With r2SCAN meta-GGA, we obtain for Mg2Pd3Si (space group Cmmm, No. 65) a 400–700 nm absorption cross section per volume of a sphere in water in the small-particle limit of 33 μm²/μm³ and a 700–1350 nm absorption cross section per volume of a sphere in water in the small-particle limit of 3.3 μm²/μm³. With r2SCAN meta-GGA, we obtain for Ca2Zn2In3 (space group Cmcm, No. 63) a 400–700 nm absorption cross section per volume of a sphere in water in the small-particle limit of 14 μm²/μm³ and a 700–1350 nm absorption cross section per volume of a sphere in water in the small-particle limit of 6.1 μm²/μm³. With r2SCAN meta-GGA, we obtain for CaRh2Ga3 (space group P6/mmm, No. 191) a 400–700 nm absorption cross section per volume of a sphere in water in the small-particle limit of 25 μm²/μm³ and a 700–1350 nm absorption cross section per volume of a sphere in water in the small-particle limit of 4.5 μm²/μm³. With r2SCAN meta-GGA, we obtain for CeIr3B2 (space group P6/mmm, No. 191) a 400–700 nm absorption cross section per volume of a sphere in water in the small-particle limit of 11 μm²/μm³ and a 700–1350 nm absorption cross section per volume of a sphere in water in the small-particle limit of 3.3 μm²/μm³.